DFT results

Task: estimate the r²SCAN+rVV10 result for monoclinic CuAuO3 (Cc).
Answer: total spin moment 0.00 μB/formula unit

Task: estimate the r²SCAN+U result for triclinic Ag2CrF6 (P-1).
Answer: total spin moment 2.00 μB/formula unit

Task: estimate the HSE06 result for orthorhombic YGa (Cmcm).
Answer: total spin moment 0.17 μB/formula unit

Q: What does r2SCAN give for trigonal LaGaTeO6 (P312)?
A: The total spin moment is 0.00 μB/formula unit.

Q: What does r2SCAN give for hexagonal LuPdAl (P-62m)?
A: The total spin moment is 0.00 μB/formula unit.

Task: estimate the r2SCAN result for trigonal CaInFeF6 (P312) (remark: another spin order may be lower).
Answer: total spin moment 5.00 μB/formula unit

Q: What does r²SCAN+U give for orthorhombic Mn3FeO8 (Cmmm)?
A: The total spin moment is 0.00 μB/formula unit.

Task: estimate the r2SCAN result for cubic LuAg (Pm-3m).
Answer: total spin moment 0.00 μB/formula unit

Q: What does r2SCAN give for rhombohedral CaSc2Ni9 (R-3m)?
A: The total spin moment is 2.41 μB/formula unit.

Task: estimate the r2SCAN result for Ba2Mg6CuZn (Fm-3m).
Answer: total spin moment 1.96 μB/formula unit

Q: What does r2SCAN give for tetragonal Nb2Cu2GeSi (P4mm)?
A: The total spin moment is 0.00 μB/formula unit.

Task: estimate the WC result for cubic Cu4PdO8 (F-43m).
Answer: total spin moment 0.00 μB/formula unit

Q: What does r²SCAN+rVV10 give for monoclinic GaSiBr3 (P2_1/m)?
A: The total spin moment is 0.00 μB/formula unit.

Task: estimate the r2SCAN result for tetragonal RhNbO4 (P-42_1m).
Answer: total spin moment 0.00 μB/formula unit

Q: What does r²SCAN+U give for orthorhombic Sr2CoGaO5 (Cmc2_1)?
A: The total spin moment is 0.00 μB/formula unit.

Q: What does optB86b-vdW give for orthorhombic KLaYMnO5 (Imm2) (remark: another spin order may be lower)?
A: The total spin moment is 4.00 μB/formula unit.

Task: estimate the rev-vdW-DF2 result for monoclinic MnNiCl2I2 (Cm) (remark: another spin order may be lower).
Answer: total spin moment 6.92 μB/formula unit

Task: estimate the r2SCAN result for tetragonal Rh2PtAl2 (P4/mmm) (remark: the magnetic order is undecided).
Answer: total spin moment 0.49 μB/formula unit

Task: estimate the r²SCAN+U result for rhombohedral MnHPO3 (R-3).
Answer: total spin moment 0.00 μB/formula unit

Task: estimate the PBEsol result for hexagonal MnS (manganese sulfide) (P6_3/mmc) (remark: not the ground state).
Answer: total spin moment 2.00 μB/formula unit

Task: estimate the BLYP result for tetragonal MnPt (platinum manganese) (P4/mmm) (remark: in its own antiferromagnetic order).
Answer: total spin moment 0.00 μB/formula unit

Q: What does LDA give for monoclinic SnVS4 (P2/m) (remark: another spin order may be lower)?
A: The total spin moment is 0.60 μB/formula unit.

Q: What does PBE give for C11b TaNi2?
A: The total spin moment is 0.00 μB/formula unit.

Q: What does r2SCAN give for rhombohedral HfTaC2 (R-3m)?
A: The total spin moment is 0.00 μB/formula unit.